- 6H-LiBa3Ir2O9: r²SCAN shifted to the HSE06 gap calculated blueshift of the absorption onset from the bandgap 0.18 eV, E_onset (direct absorption, α = 10/μm) 0.57 eV, theoretical maximum power conversion efficiency of a 0.5 μm thick solar cell from direct absorption 5.1 %
- FeWO4 (Cmmm): r²SCAN+U shifted to the HSE06 gap calculated blueshift of the absorption onset from the bandgap 0.60 eV, E_onset (direct absorption, α = 10/μm) 2.53 eV, α at 589 nm (direct transitions only) 2.8 per μm, theoretical maximum power conversion efficiency of a 0.5 μm thick solar cell from direct absorption 14.7 %
- Ag2GeF7 (C2/c): r²SCAN shifted to the HSE06 gap calculated blueshift of the absorption onset from the bandgap 0.01 eV, E_onset (direct absorption, α = 10/μm) 1.45 eV
- Fe6OF11 (P1): r²SCAN+U shifted to the HSE06 gap calculated blueshift of the absorption onset from the bandgap 0.21 eV, E_onset (direct absorption, α = 10/μm) 3.82 eV, α at 589 nm (direct transitions only) 0.0068 per μm, theoretical maximum power conversion efficiency of a 0.5 μm thick solar cell from direct absorption 7.1 %
- SrYCr2O8 (F222): r²SCAN+U shifted to the HSE06 gap calculated blueshift of the absorption onset from the bandgap 0.25 eV, E_onset (direct absorption, α = 10/μm) 1.77 eV, α at 589 nm (direct transitions only) 2.7 per μm, theoretical maximum power conversion efficiency of a 0.5 μm thick solar cell from direct absorption 16.5 %
- KAgZrSe3 (Cmcm): r²SCAN+rVV10 shifted to the HSE06 gap calculated blueshift of the absorption onset from the bandgap 0.07 eV, E_onset (direct absorption, α = 10/μm) 2.16 eV, α at 589 nm (direct transitions only) 8.1 per μm, theoretical maximum power conversion efficiency of a 0.5 μm thick solar cell from direct absorption 30.7 %
- KErTe4 (P4/nbm): r²SCAN+rVV10 shifted to the HSE06 gap (remark: 4f levels left out) calculated blueshift of the absorption onset from the bandgap 1.26 eV, E_onset (direct absorption, α = 10/μm) 1.95 eV, α at 589 nm (direct transitions only) 15 per μm, theoretical maximum power conversion efficiency of a 0.5 μm thick solar cell from direct absorption 5.2 %
- Li2CeS3 (C2/c): r²SCAN shifted to the HSE06 gap calculated blueshift of the absorption onset from the bandgap 0.26 eV, E_onset (direct absorption, α = 10/μm) 2.44 eV, α at 589 nm (direct transitions only) 0.00 per μm, theoretical maximum power conversion efficiency of a 0.5 μm thick solar cell from direct absorption 14.3 %
- BaZnMnSe3 (Cmcm): r²SCAN+rVV10 shifted to the HSE06 gap calculated blueshift of the absorption onset from the bandgap 0.67 eV, E_onset (direct absorption, α = 10/μm) 3.57 eV, α at 589 nm (direct transitions only) 0.00 per μm, theoretical maximum power conversion efficiency of a 0.5 μm thick solar cell from direct absorption 3.6 %
- K3BaCu7S6 (C2/m): r²SCAN shifted to the HSE06 gap calculated blueshift of the absorption onset from the bandgap 0.01 eV, E_onset (direct absorption, α = 10/μm) 2.24 eV, α at 589 nm (direct transitions only) 1.8 per μm, theoretical maximum power conversion efficiency of a 0.5 μm thick solar cell from direct absorption 31.0 %
- InGa4S7 (Pmn21): r²SCAN+rVV10 shifted to the HSE06 gap calculated blueshift of the absorption onset from the bandgap 0.05 eV, E_onset (direct absorption, α = 10/μm) 2.80 eV, α at 589 nm (direct transitions only) 3.1 per μm, theoretical maximum power conversion efficiency of a 0.5 μm thick solar cell from direct absorption 24.4 %
- YCuMgSe3 (Cmcm): r²SCAN shifted to the HSE06 gap calculated blueshift of the absorption onset from the bandgap 0.32 eV, E_onset (direct absorption, α = 10/μm) 3.05 eV, α at 589 nm (direct transitions only) 0.77 per μm, theoretical maximum power conversion efficiency of a 0.5 μm thick solar cell from direct absorption 17.6 %